Simulation summary

Task: estimate the r2SCAN result for trigonal AsBaSb(11$\bar{2}$0) surface [P3m1] (12.0-Å-thick slab).
Answer: mean distance to the nearest neighbour 2.898 Å, distance between the film's outermost nuclei 10.00 Å and shortest distance between two atoms 2.606 Å

Q: What does r2SCAN give for tetragonal Ag$_{2}$Bi$_{2}$Sr(100) surface [P4/nmm] (9.5-Å-thick slab)?
A: The mean distance to the nearest neighbour is 2.948 Å, the distance between the film's outermost nuclei is 8.150 Å and the shortest distance between two atoms is 2.798 Å.

Task: estimate the HSE06 result for Cs3Li3P2 [R-3m] (on the lattice of Cs3Li3As2).
Answer: mean distance to the nearest neighbour 2.941 Å and mean distance from the P site to its 3 nearest neighbours 2.425 Å

Q: What does r2SCAN give for monoclinic AgO$_{6}$Sr$_{2}$W [C2/m] (ε = +3.6% along [001], all other strain components zero)?
A: The mean distance to the nearest neighbour is 2.077 Å, the shortest distance from Sr to its first shell of neighbours is 2.515 Å and the longest distance from Sr to its first shell of neighbours is 2.876 Å.

Task: estimate the r2SCAN result for tetragonal MgMoTi$_{2}$(110) surface [P4/mmm] (4.5-Å-thick slab).
Answer: mean distance to the nearest neighbour 2.586 Å, distance between the film's outermost nuclei 2.406 Å and shortest distance between two atoms 2.468 Å

Q: What does r2SCAN give for tetragonal As$_{4}$Nb$_{5}$Pd$_{4}$(110) surface [I4/m] (7.4-Å-thick slab)?
A: The mean distance to the nearest neighbour is 2.499 Å, the distance between the film's outermost nuclei is 6.805 Å and the shortest distance between two atoms is 2.378 Å.

Q: What does r2SCAN give for monoclinic lutetium pyrogermanate [C2/m] (constrained to the Lu$_{2}$Si$_{2}$O$_{7}$ lattice)?
A: The mean distance to the nearest neighbour is 1.795 Å and the mean distance from the Ge site to its 4 nearest neighbours is 1.722 Å.

Task: estimate the r2SCAN result for trigonal Al$_{4}$BGaP$_{6}$ [P3m1] (constrained to the GaAl$_{4}$BAs$_{6}$ lattice).
Answer: mean distance to the nearest neighbour 2.345 Å and mean distance from the P site to its first shell of neighbours 2.403 Å

Q: What does PBEsol give for trigonal Hg$_{3}$Pb$_{3}$S$_{2}$Se$_{4}$ [P$\bar{3}$m1] (constrained to the Pb$_{3}$Sn$_{3}$S$_{2}$Se$_{4}$ lattice)?
A: The mean distance to the nearest neighbour is 2.952 Å and the mean distance from the Hg site to its 6 nearest neighbours is 2.931 Å.

Task: estimate the r2SCAN result for tetragonal AsCuNi [P4/nmm] (constrained to the NiZnAs lattice).
Answer: mean distance to the nearest neighbour 2.437 Å and mean distance from the Cu site to its 10 nearest neighbours 2.702 Å

Q: What does r2SCAN give for orthorhombic Ir$_{6}$Ti$_{5}$V(001) surface [Immm] (12.1-Å-thick slab)?
A: The mean distance to the nearest neighbour is 2.607 Å, the distance between the film's outermost nuclei is 10.72 Å and the shortest distance between two atoms is 2.504 Å.

Q: What does PBEsol give for a (0001) slab of Rh$_{3}$Ta (thickness of about 11 Å, with substitution of the outermost Rh by Ni)?
A: The mean distance to the nearest neighbour is 2.549 Å, the height between the outermost atoms is 8.530 Å and the distance from a replaced site to the nearest atom of the rest of the film is 2.489 Å.

Q: What does r2SCAN give for orthorhombic Ru$_{3}$Ta [Pmm2] (constrained to the CrRu$_{3}$ lattice)?
A: The mean distance to the nearest neighbour is 2.591 Å and the mean distance from the Ta site to its 12 nearest neighbours is 2.649 Å.

Task: estimate the r2SCAN result for the (010) surface of LiP [P21/c] (9.8 Å film).
Answer: mean distance to the nearest neighbour 2.353 Å, distance between the film's outermost nuclei 8.680 Å and shortest distance between two atoms 2.094 Å

Task: estimate the r2SCAN result for monoclinic ruthenium dioxide(001) surface [C2/m] (10.8-Å-thick slab).
Answer: mean distance to the nearest neighbour 1.923 Å, distance between the film's outermost nuclei 11.02 Å and shortest distance between two atoms 1.887 Å

Task: estimate the r2SCAN result for monoclinic AgRhSr$_{4}$(110) surface [C2/c] (14.3-Å-thick slab).
Answer: mean distance to the nearest neighbour 3.123 Å, distance between the film's outermost nuclei 12.31 Å and shortest distance between two atoms 3.001 Å

Q: What does PBEsol give for the (110) surface of VPd [Pnma] (7.9 Å film)?
A: The mean distance to the nearest neighbour is 2.421 Å, the distance between the film's outermost nuclei is 6.940 Å and the shortest distance between two atoms is 2.136 Å.

Task: estimate the r2SCAN result for ZnHg4SSeTe3 [Cm, #8] (cell parameters taken from CdHg4SSeTe3).
Answer: mean distance to the nearest neighbour 2.677 Å and mean distance from the Zn site to its 4 nearest neighbours 2.573 Å